First-principles data

B4 Y1 Zr1 (space group P6/mmm, #191) ((2,2) superlattice) was studied in MACE-MPA-0 (machine-learned potential), where its volume equals 11.1 Å³/atom.

Ba3 Bi4 Cs4 Sr1 (space group I-42m, #121) was studied in HSE06 hybrid DFT, where its volume equals 54.7 Å³/atom.

Within N12, Hf3 Sn1 (space group Pm-3m, #221) is found to have a volume of 21.0 Å³/atom.

Mo1 N4 Sc4 (space group P4/nmm, #129) was studied in r2SCAN meta-GGA, where its volume equals 11.9 Å³/atom.